Computed values

According to r²SCAN, Sc<sub>3</sub>Au<sub>4</sub>Al<sub>2</sub> in C2/m has a states at the Fermi level of 0.46 per eV per atom.
At the r²SCAN level, SrC<sub>8</sub> in Fddd shows a states at the Fermi level of 0.19 per eV per atom.
At the r²SCAN level, ordered Sr<sub>0.25</sub>Ca<sub>0.75</sub>Ag in P4/mmm shows a states at the Fermi level of 0.78 per eV per atom.
At the r²SCAN level, Rh<sub>2</sub>AgB in R3m shows a states at the Fermi level of 0.49 per eV per atom.
According to r²SCAN, Ag2InAl2 in P4/mbm has a states at the Fermi level of 0.28 per eV per atom.
At the r²SCAN level, Ca2Zn5Sn in Cmcm shows a states at the Fermi level of 0.49 per eV per atom.
At the r²SCAN level, Mg3Ni2Ag in P4/mmm shows a states at the Fermi level of 0.32 per eV per atom.
According to r²SCAN, VMo<sub>2</sub>Si<sub>6</sub> in C222 has a states at the Fermi level of 0.25 per eV per atom.
At the r²SCAN level, La3NiAl3Si2 in P-62m shows a states at the Fermi level of 0.46 per eV per atom.
According to r²SCAN, Ti<sub>4</sub>N<sub>3</sub> in Cmmm has a states at the Fermi level of 0.52 per eV per atom.
At the r²SCAN level, Pt2AuGa2 in P4/mbm shows a states at the Fermi level of 0.21 per eV per atom.
At the r²SCAN level, Ti<sub>2</sub>VSn in Ama2 shows a states at the Fermi level of 0.74 per eV per atom.